formula	symmetry	method	result
Ti4Mn16Al3Ga	P-43m	DFT-PBEsol	unit cell volume 285.8 Å³; number of formula units Z 1
Cd1 Hg3 S2 Te3 Zn1	Pm, no. 6	PET-OMat-S+D3(BJ) (machine-learned potential)	cell volume 593.0 Å³; number of atoms in the cell 20
Ga1 In1 O3	P6$_3$/mmc, no. 194	DFT-PBEsol	cell volume (Z = 2) 117.5 Å³; volume per atom 11.75 Å³
Bi1 In4 Lu3 Se2 Te6	R$\bar{3}$m, no. 166	DFT-r2SCAN	unit cell volume (hexagonal axes, 48 atoms) 1556 Å³